Computed values

We ran r2SCAN meta-GGA on rhombohedral bismuth scandate (BiScO3) in R3m, no. 160 and found that its maximum longitudinal piezoelectric modulus e is 2.23 C/m2, its largest longitudinal piezoelectric modulus d is 31.2 pC/N, its highest shear-mode piezoelectric charge coefficient is 64.3 pC/N, its abs(dh) is 13.3 pC/N, its maximum g33 over all directions is 151 mV m/N and its square of the maximum thickness-mode electromechanical coupling factor is 23.5 %. When rhombohedral Cu3TaSe3S in R3m, no. 160 is calculated with r2SCAN meta-GGA, the maximum longitudinal piezoelectric modulus e is 0.16 C/m2, the largest longitudinal piezoelectric modulus d is 3.8 pC/N, the highest shear-mode piezoelectric charge coefficient is 5.8 pC/N, the abs(dh) is 0.6 pC/N, the maximum g33 over all directions is 63.7 mV m/N and the square of the maximum thickness-mode electromechanical coupling factor is 0.7 %. When tetragonal Cu2CdSiS4 in I-42m, no. 121 is calculated with r2SCAN meta-GGA, the maximum longitudinal piezoelectric modulus e is 0.32 C/m2, the largest longitudinal piezoelectric modulus d is 3.8 pC/N, the highest shear-mode piezoelectric charge coefficient is 7.7 pC/N, the abs(dh) is 0.0 pC/N, the maximum g33 over all directions is 43.8 mV m/N and the square of the maximum thickness-mode electromechanical coupling factor is 0.9 %. We ran r2SCAN meta-GGA on tetragonal zinc thioaluminate (ZnAl2S4) in I-42m, no. 121 and found that its maximum longitudinal piezoelectric modulus e is 0.17 C/m2, its largest longitudinal piezoelectric modulus d is 1.9 pC/N, its highest shear-mode piezoelectric charge coefficient is 3.3 pC/N, its abs(dh) is 0.0 pC/N, its maximum g33 over all directions is 28.3 mV m/N and its square of the maximum thickness-mode electromechanical coupling factor is 0.4 %. When orthorhombic KCu(CO3)F in Pmc21, no. 26 is calculated with r2SCAN and HSE06, the maximum longitudinal piezoelectric modulus e is 0.46 C/m2, the largest longitudinal piezoelectric modulus d is 7.4 pC/N, the highest shear-mode piezoelectric charge coefficient is 13.0 pC/N, the abs(dh) is 4.1 pC/N, the maximum g33 over all directions is 120 mV m/N and the square of the maximum thickness-mode electromechanical coupling factor is 3.8 %. When tetragonal CuAlGeS4 in I-4, no. 82 is calculated with r2SCAN meta-GGA, the maximum longitudinal piezoelectric modulus e is 0.16 C/m2, the largest longitudinal piezoelectric modulus d is 2.1 pC/N, the highest shear-mode piezoelectric charge coefficient is 5.7 pC/N, the abs(dh) is 0.0 pC/N, the maximum g33 over all directions is 27.9 mV m/N and the square of the maximum thickness-mode electromechanical coupling factor is 0.3 %. We ran r2SCAN+rVV10 and r2SCAN on tetragonal ordered Cd0.5Zn0.5Te in I-42d, no. 122 and found that its maximum longitudinal piezoelectric modulus e is 0.04 C/m2, its largest longitudinal piezoelectric modulus d is 0.8 pC/N, its highest shear-mode piezoelectric charge coefficient is 1.6 pC/N, its abs(dh) is 0.0 pC/N, its maximum g33 over all directions is 8.7 mV m/N and its square of the maximum thickness-mode electromechanical coupling factor is 0.0 %. We ran r2SCAN+U and HSE06 on monoclinic BiCrAsO6 in C2, no. 5 and found that its maximum longitudinal piezoelectric modulus e is 2.64 C/m2, its largest longitudinal piezoelectric modulus d is 55.1 pC/N, its highest shear-mode piezoelectric charge coefficient is 141 pC/N, its abs(dh) is 4.8 pC/N, its maximum g33 over all directions is 99.5 mV m/N and its square of the maximum thickness-mode electromechanical coupling factor is 8.4 %. When cubic Y3Bi5O12 in I-43m, no. 217 is calculated with r2SCAN meta-GGA, the maximum longitudinal piezoelectric modulus e is 0.27 C/m2, the largest longitudinal piezoelectric modulus d is 3.7 pC/N, the highest shear-mode piezoelectric charge coefficient is 6.3 pC/N, the abs(dh) is 0.0 pC/N, the maximum g33 over all directions is 22.5 mV m/N and the square of the maximum thickness-mode electromechanical coupling factor is 0.4 %. We ran r2SCAN+U and HSE06 on hexagonal Mn3CrO8 in P63mc, no. 186 and found that its maximum longitudinal piezoelectric modulus e is 0.37 C/m2, its largest longitudinal piezoelectric modulus d is 3.6 pC/N, its highest shear-mode piezoelectric charge coefficient is 9.9 pC/N, its abs(dh) is 1.1 pC/N, its maximum g33 over all directions is 20.3 mV m/N and its square of the maximum thickness-mode electromechanical coupling factor is 0.3 %. When CdInPSe in R3m is calculated with r2SCAN+rVV10 and r2SCAN, the maximum longitudinal piezoelectric modulus e is 0.17 C/m2, the largest longitudinal piezoelectric modulus d is 2.5 pC/N, the highest shear-mode piezoelectric charge coefficient is 4.2 pC/N, the abs(dh) is 0.1 pC/N, the maximum g33 over all directions is 24.7 mV m/N and the square of the maximum thickness-mode electromechanical coupling factor is 0.3 %. When Pr3Sb5O12 in I-43m is calculated with r2SCAN meta-GGA, the maximum longitudinal piezoelectric modulus e is 0.30 C/m2, the largest longitudinal piezoelectric modulus d is 3.9 pC/N, the highest shear-mode piezoelectric charge coefficient is 6.8 pC/N, the abs(dh) is 0.0 pC/N, the maximum g33 over all directions is 21.9 mV m/N and the square of the maximum thickness-mode electromechanical coupling factor is 0.4 %. When Ag2CuAsO4 in P1 is calculated with r2SCAN meta-GGA, the maximum longitudinal piezoelectric modulus e is 0.78 C/m2, the largest longitudinal piezoelectric modulus d is 12.2 pC/N, the highest shear-mode piezoelectric charge coefficient is 24.1 pC/N, the abs(dh) is 3.5 pC/N, the maximum g33 over all directions is 114 mV m/N and the square of the maximum thickness-mode electromechanical coupling factor is 3.7 %. We ran r2SCAN meta-GGA on triclinic MgNb4O10 in P1, no. 1 and found that its maximum longitudinal piezoelectric modulus e is 0.86 C/m2, its largest longitudinal piezoelectric modulus d is 4.1 pC/N, its highest shear-mode piezoelectric charge coefficient is 10.8 pC/N, its abs(dh) is 3.3 pC/N, its maximum g33 over all directions is 20.9 mV m/N and its square of the maximum thickness-mode electromechanical coupling factor is 1.1 %. When β-silver aluminate is calculated with r2SCAN meta-GGA, the maximum longitudinal piezoelectric modulus e is 0.58 C/m2, the largest longitudinal piezoelectric modulus d is 7.9 pC/N, the highest shear-mode piezoelectric charge coefficient is 11.7 pC/N, the abs(dh) is 1.1 pC/N, the maximum g33 over all directions is 90.1 mV m/N and the square of the maximum thickness-mode electromechanical coupling factor is 2.1 %. We ran r2SCAN+rVV10 and r2SCAN on orthorhombic SrTeSe2 in Pmn21, no. 31 and found that its maximum longitudinal piezoelectric modulus e is 1.18 C/m2, its largest longitudinal piezoelectric modulus d is 19.5 pC/N, its highest shear-mode piezoelectric charge coefficient is 40.1 pC/N, its abs(dh) is 21.5 pC/N, its maximum g33 over all directions is 88.0 mV m/N and its square of the maximum thickness-mode electromechanical coupling factor is 9.6 %.